Computed values

When CuAuGa₂Se₄ in I4̄2m, tetragonal is calculated with r2SCAN meta-GGA, the second-order elastic constant C11 is 86.5 GPa, the second-order elastic constant C12 is 55.2 GPa, the second-order elastic constant C13 is 56.3 GPa, the second-order elastic constant C33 is 89.4 GPa, the second-order elastic constant C44 is 24.6 GPa and the second-order elastic constant C66 is 27.5 GPa.
We ran r²SCAN+rVV10 on Ti₃Ta₂NbFe₃Ru₃ in Cmm2, orthorhombic and found that its E_f is -0.38 eV/atom.